DFT results

Ba$_{5}$SnTe$_{6}$ [C2/m, No. 12], Ba-site vacancy, Wyckoff site 2a, (x, y, z) = (0, 0, 0), atomic chemical potentials minimizing the defect formation energy by r²SCAN+rVV10 with HSE06 band edges (remark: further charges may be stable) -> charge-state 0 formation energy (E$_{F}$ at the VB maximum) 2.08 eV, charge-state -1 formation energy (E$_{F}$ at the VB maximum) 2.26 eV, charge-state -2 formation energy (E$_{F}$ at the VB maximum) 2.84 eV
melilite-type Ba$_{2}$MgSi$_{2}$O$_{7}$, antisite Si on the Mg sublattice, defect formation energy minimized over growth conditions by r²SCAN with HSE06 band edges (remark: further charges may be stable) -> charge-state +2 formation energy (E$_{F}$ at the VB maximum) -6.80 eV, charge-state +1 formation energy (E$_{F}$ at the VB maximum) -1.87 eV, charge-state 0 formation energy (E$_{F}$ at the VB maximum) 2.62 eV